Computed values

Formula; Space group; Case; Functional; Result; experiment
CoRuSi2; P4/mmm; -; DFT-PBEsol; "softest optical mode frequency at q = 0 (negative if unstable) 133.3 cm^-1; directionally averaged linear coefficient of thermal expansion (CTE) at 300 K 10.53 ×10⁻⁶ K⁻¹; linear thermal expansivity normal to the c-axis at 300 K 13.94 ×10⁻⁶ K⁻¹; heat-capacity-weighted average of the mode Grüneisen parameters at 300 K 2.472; Cp (300 K) 92.04 J/(mol K); entropy at 298.15 K 102.80 J/(mol K)"; -
IrCa2LiN2; Pmmm; -; a learned potential, harmonic, on a structure that the potential relaxed and DFT didn't; "upper-to-lower edge frequency ratio of the lowest phonon band gap (machine-learning potential, 1 if no gap) 1.06; ZPE (MLIP) 57.5 meV per atom; vibrational entropy at 298 K by a learned potential 142.8 J/(mol K)"; -
RbSrAs; R-3m; element: Sr; a learned potential, harmonic, at constant volume, on a structure that the potential relaxed and DFT didn't; constant-volume heat capacity C_V at 298 K (MLIP, harmonic approximation) 73.2 J/(mol K); -
Ag3Al; Pm-3m; -; DFT-PBEsol; "directionally averaged linear coefficient of thermal expansion (CTE) at 300 K 17.44 ×10⁻⁶ K⁻¹; heat-capacity-weighted average of the mode Grüneisen parameters at 300 K 2.517; Cp (300 K) 100.72 J/(mol K); entropy at 298.15 K 157.92 J/(mol K)"; "Ag3Al (P4332): heat capacity = 100 J/(mol K) (290 to 373 K, mean over 17-100 C); Ag3Al (cubic): linear thermal expansion coefficient = 21.1 10⁻⁶/K (298 K)"
Nb3AsTe3; P63/m; element: Te; a learned potential, harmonic, at constant volume, on a structure that the potential relaxed and DFT didn't; constant-volume heat capacity C_V at 298 K (MLIP, harmonic approximation) 164.5 J/(mol K); -
LuAuSi; P-6m2; element: Au; PBEsol, harmonic, at constant volume; constant-volume heat capacity at 298 K (PBEsol, harmonic approximation) 70.2 J/(mol K); -
chalcopyrite ZnSiAs2; I-42d; -; PET-OMAD-S (machine-learned potential); "softest optical mode frequency at q = 0 (negative if unstable) 78.23 cm^-1; directionally averaged linear coefficient of thermal expansion (CTE) at 300 K 5.409 ×10⁻⁶ K⁻¹; heat-capacity-weighted average of the mode Grüneisen parameters at 300 K 0.661; Cp (300 K) 90.28 J/(mol K); entropy at 298.15 K 120.72 J/(mol K)"; standard entropy = 129 J/(mol K) (298 K, integrated from measured Cp, low-temperature calorimetry)
antifluorite Li2S; Fm-3m; -; DFT-PBE; "softest optical mode frequency at q = 0 (negative if unstable) 319.2 cm^-1; directionally averaged linear coefficient of thermal expansion (CTE) at 300 K 23.55 ×10⁻⁶ K⁻¹; heat-capacity-weighted average of the mode Grüneisen parameters at 300 K 1.274; Cp (300 K) 64.80 J/(mol K); entropy at 298.15 K 60.84 J/(mol K)"; standard entropy = 61 J/(mol K) (298 K)
cubic trilithium antimonide (Li3Sb); -; -; DFT (LDA); "softest optical mode frequency at q = 0 (negative if unstable) 182.9 cm^-1; directionally averaged linear coefficient of thermal expansion (CTE) at 300 K 30.69 ×10⁻⁶ K⁻¹; heat-capacity-weighted average of the mode Grüneisen parameters at 300 K 1.546; Cp (300 K) 90.80 J/(mol K); entropy at 298.15 K 105.68 J/(mol K)"; -
hcp elemental magnesium (Mg); P63/mmc; 1 GPa; DFT-PBEsol; "softest optical mode frequency at q = 0 (negative if unstable) 130.4 cm^-1; directionally averaged linear coefficient of thermal expansion (CTE) at 300 K 21.02 ×10⁻⁶ K⁻¹; linear thermal expansivity normal to the c-axis at 300 K 19.04 ×10⁻⁶ K⁻¹; heat-capacity-weighted average of the mode Grüneisen parameters at 300 K 1.478; Cp (300 K) 24.30 J/(mol K); entropy at 298.15 K 30.64 J/(mol K)"; "Mg (P63/mmc) at ambient pressure: linear thermal expansion coefficient = 27.1 10⁻⁶/K (in the basal plane, 293 K), Grüneisen parameter = 1.48, standard entropy = 32.69 J/(mol K) (298 K); Mg (hcp, P63/mmc) at ambient pressure: linear thermal expansion coefficient = 26.1 10⁻⁶/K (293 to 373 K), heat capacity = 24.89 J/(mol K) (298.15 K)"
antifluorite disodium selenide (Na2Se); Fm-3m; -; DFT (LDA); "softest optical mode frequency at q = 0 (negative if unstable) 169.0 cm^-1; directionally averaged linear coefficient of thermal expansion (CTE) at 300 K 24.43 ×10⁻⁶ K⁻¹; heat-capacity-weighted average of the mode Grüneisen parameters at 300 K 1.308; Cp (300 K) 73.62 J/(mol K); entropy at 298.15 K 108.03 J/(mol K)"; -
W2ScTbC3; Cm; -; PBEsol, quasi-harmonic to first order, at constant pressure, with the electrons' part, if any; C_p at 300 K (PBEsol) 136.5 J/(mol K); -
copper trifluoride (CuF3); R-3c; -; PBEsol, quasi-harmonic to first order, at constant pressure, with the electrons' part, if any; C_p at 300 K (PBEsol) 85.6 J/(mol K); -
PdKNO5; P3; -; a learned potential, harmonic, on a structure that the potential relaxed and DFT didn't; vibrational entropy at 298 K by a learned potential 165.6 J/(mol K); -
rock-salt SrS; Fm-3m; -; DFT-PBEsol; "directionally averaged linear coefficient of thermal expansion (CTE) at 300 K 13.35 ×10⁻⁶ K⁻¹; heat-capacity-weighted average of the mode Grüneisen parameters at 300 K 1.446; Cp (300 K) 48.10 J/(mol K); entropy at 298.15 K 67.78 J/(mol K)"; linear thermal expansion coefficient = 14 10⁻⁶/K (rock salt, 298 K), heat capacity = 48.7 J/(mol K) (298 K), standard entropy = 68.2 J/(mol K) (cubic, 298 K)
yttrium nickel borocarbide (YNi2B2C); I4/mmm; -; DFT-PBEsol; "softest optical mode frequency at q = 0 (negative if unstable) 137.9 cm^-1; directionally averaged linear coefficient of thermal expansion (CTE) at 300 K 7.015 ×10⁻⁶ K⁻¹; heat-capacity-weighted average of the mode Grüneisen parameters at 300 K 1.400; Cp (300 K) 115.14 J/(mol K); entropy at 298.15 K 115.38 J/(mol K)"; -